First-principles data

## C28H34CdN6O10 [P-1]
r2SCAN+rVV10 results
formation enthalpy: -0.36 eV/atom

## RbLiRuCl6 [P312]
r2SCAN+rVV10 results
in-plane (ab) hole effective mass: 7.9 mₑ
hole effective mass along [001]: 5.7 mₑ

## aluminum antimonide (AlSb), antimony-on-aluminum antisite
r2SCAN+rVV10 with HSE06 band edges results
ZPL (h⁺ capture at q = 0): 0.90 eV
Franck-Condon shift dFC for capture of a hole by a center of charge 0: 0.12 eV
mean phonon energy ħω for hole capture at q = 0: 29 meV
classical hole capture barrier (q = 0): 1.32 eV
luminescence band maximum for radiative capture of a hole by the defect with charge 0: 0.79 eV
FWHM at room temperature of the luminescence from hole capture by a centre of charge 0: 0.19 eV

## As6HfSc2Sr3 [C2/m, #12]
r2SCAN+rVV10 results
ratio of absorption cross-section to particle volume for a small sphere suspended in water at wavelengths of 400 to 700 nm: 19 μm²/μm³
ratio of absorption cross-section to particle volume for a small sphere suspended in water at wavelengths of 700 to 1350 nm: 9.9 μm²/μm³